DFT results

[HSE06] delafossite CuAlO2 in R-3m, Al 2p3/2 core level: E_B measured from E_VBM = 72.71 eV